We ran hybrid DFT (HSE06) on La on Si's site in amorphous Si2N2O (remark: this method missed its lab check in oxides; a learned potential made the glass) and found that its trap level σ over sites (vertical transition 0 → -1, energies from Ev) is 0.91 eV.

When an interstitial C atom in a-O0.5714In0.1429Ga0.1429Zn0.1429 is calculated with hybrid DFT (HSE06) (remark: this method missed its lab check; a learned potential made the glass; only 3 of 6 sites gave a value), the trap level σ over sites (vertical transition -2 → -1, energies from Ev) is 0.28 eV.

When Ge on Hf's site in amorphous La2Hf2O7 is calculated with hybrid DFT (HSE06) (remark: this method missed its lab check; a learned potential made the glass), the trap level σ over sites (vertical transition +1 → 0, energies from Ev) is 0.32 eV, the trap level σ over sites (vertical transition -1 → 0, energies from Ev) is 0.44 eV, the trap level σ over sites (vertical transition -1 → -2, energies from Ev) is 0.35 eV and the trap level σ over sites (vertical transition -2 → -1, energies from Ev) is 0.25 eV.

When an O vacancy in non-crystalline Si36.36N18.18O45.45 is calculated with hybrid DFT (HSE06) (remark: this method missed its lab check in oxides; a learned potential made the glass; HSE06 spreads holes too much in silica; only 3 of 6 sites gave a value; often inside a band), the trap level σ over sites (vertical transition -1 → -2, energies from Ev) is 0.73 eV.

When a Cl interstitial in non-crystalline La18.18Si18.18O63.64 is calculated with hybrid DFT (HSE06) (remark: this method missed its lab check; a learned potential made the glass), the trap level σ over sites (vertical transition +1 → 0, energies from Ev) is 0.41 eV and the trap level σ over sites (vertical transition 0 → -1, energies from Ev) is 0.27 eV.

We ran hybrid DFT (HSE06) on the O self-interstitial in non-crystalline Ti33.33O66.67 (remark: this method missed its lab check; a learned potential made the glass) and found that its trap level σ over sites (vertical transition +1 → 0, energies from Ev) is 0.39 eV, its trap level σ over sites (vertical transition 0 → +1, energies from Ev) is 0.26 eV and its trap level σ over sites (vertical transition -1 → -2, energies from Ev) is 0.52 eV.

When a substitutional Nb impurity at the Zr site in non-crystalline Zr33.33O66.67 is calculated with hybrid DFT (HSE06) (remark: this method missed its lab check; a learned potential made the glass), the trap level σ over sites (vertical transition +1 → 0, energies from Ev) is 0.22 eV, the trap level σ over sites (vertical transition 0 → +1, energies from Ev) is 0.12 eV and the trap level σ over sites (vertical transition -1 → 0, energies from Ev) is 0.27 eV.

We ran hybrid DFT (HSE06) on a substitutional P impurity at the Al site in non-crystalline Zr18.18Al18.18O63.64 (remark: this method missed its lab check; a learned potential made the glass; only 3 of 6 sites gave a value) and found that its trap level σ over sites (vertical transition +1 → +2, energies from Ev) is 0.70 eV and its trap level σ over sites (vertical transition +1 → 0, energies from Ev) is 0.48 eV.